Calculated properties

Ti₃Co₂Ni (space group P-3m1) by r2SCAN meta-GGA => ΔE_hull 34 meV per atom, cohesive energy per atom 5.06 eV per atom, D(EF) 0.66 per eV per atom, unrenormalized Sommerfeld coefficient γ0 9.36 mJ/(mol K²), crystallographic density Dx 6.61 g/cm³